First-principles data

| crystal | space group | method | B0 [GPa] |
|---|---|---|---|
| Hf2AuGa2 | P4/mbm | r2SCAN | 144 |
| Sc2Rh5SiB2 | P4/mbm | r2SCAN | 226 |